Calculated properties

r2SCAN+rVV10 gives a 2D slab of WMoO6 (space group Pm) (2 layers) a cleavage energy of 0.46 J/m2.